formula & symmetry & case & theory & result \\
\hline
Fe$_{2}$Ir & C2/m & - & r²SCAN & V/N 13.0 Å³ per atom \\
LaGdO2I2 & P4mm & - & r2SCAN+rVV10 & number of electrons in occupied 4f states per Gd atom 7.1; gadolinium 4f band centre (filled states only, valence band top at zero) -3.47 eV; number of electrons in occupied 2p states per O atom 4.8; oxygen 2p band centre (filled states only, valence band top at zero) -2.47 eV; number of electrons in occupied 5p states per I atom 5.3; iodine 5p band centre (filled states only, valence band top at zero) -1.27 eV \\
Ag2CdHfSe2Te2 & Fmm2 & - & HSE06 & length of lattice vector a 8.785 Å; lattice constant b 8.972 Å; unit-cell edge length c 12.60 Å; calculated density 6.152 g cm⁻³; mean nearest-neighbour (NN) spacing 2.645 Å \\
Ni$_{3}$Pt$_{2}$Ag & Cm & same cell size and shape as Ru$_{3}$Pt$_{2}$Ag & r²SCAN & magnetic moment per atom 0.54 μB/atom \\
TiCu$_{2}$Au & Fm$\bar{3}$m & - & r²SCAN & N(E$_{F}$) with SOC 0.51 per eV per atom \\
Mg$_{14}$ZrNi & P$\bar{6}$m2 & - & r²SCAN & width of the hyperbolic frequency range 0.00 eV; interband ε$_{2}$ averaged over 800–2500 nm 69 \\
C12H10Br6CuN2O2 & P21/c & - & r2SCAN+rVV10 & magnetic moment per atom 0.03 μB/atom \\
ScNiGa2 & Cmcm & - & r²SCAN & first-neighbor distance r(Ni–Ga) 2.43 Å; first-neighbor distance r(Sc–Ni) 2.68 Å \\